Calculated properties

Calculations on Ba2ZnS3 (space group Pnma) with HSE yield a volume of the unit cell of 645.1 Å³ and a number of formula units Z of 4. With GGA-PBEsol, we obtain for GeSi3 (space group C2/m) a unit cell volume of 332.2 Å³ and a number of formula units Z of 4. With r²SCAN+D3(BJ), we obtain for zinc-blende BN a unit cell volume (8 atoms) of 46.69 Å³. With r²SCAN+D3(BJ), we obtain for BiSeCl (space group P63mc) a conventional cell volume (6 atoms) of 178.7 Å³. Calculations on Li2CoCrO4 (space group P2/m) with r²SCAN+U yield a unit cell volume (Z = 1) of 66.88 Å³. Calculations on 211 MAX phase Ti2AlC with r²SCAN+rVV10 yield a unit cell volume of 110.2 Å³ and a number of atoms in the cell of 8. With PBE+D3(BJ), we obtain for TaMoP2Cl2 (space group P-6m2) a unit cell volume of 103.9 Å³ and a number of atoms in the cell of 6. With r²SCAN, we obtain for Al4SnSiTe2 (space group I-4) a volume of the conventional unit cell (16 atoms) of 453.3 Å³. With rVV10, we obtain for 2H-WSe2 a volume of the conventional unit cell of 128.3 Å³ and a number of atoms in the cell of 6. Calculations on VCu (space group P4/mmm) with r²SCAN yield a conventional cell volume of 24.69 Å³ and a number of atoms in the cell of 2. With PET-MAD-S 1.6+D3(BJ) (machine-learned potential), we obtain for ZrCl4 (space group P2/c) a unit cell volume (10 atoms) of 273.7 Å³. Calculations on NaTlPuF6 (space group P-31c) with r²SCAN+U yield a volume of the unit cell of 357.8 Å³ and a number of formula units Z of 2.